Q: What does r2SCAN shifted to the HSE06 gap give for LiBi4Nb3O14 [C2/c, monoclinic]?
A: The refractive index at long wavelengths is 2.33, the electronic permittivity is 5.45, the refractive index at 589 nm is 2.43, the birefringence at long wavelengths is 0.040, the birefringence at 589 nm is 0.050 and the Abbe number is 20.

Q: What does DFT (r2SCAN) give for BaPdAuZn [R3m, rhombohedral]?
A: The wavelength (dip in reflectance) is 460 nm and the reflectance (dip in reflectance) is 41 %.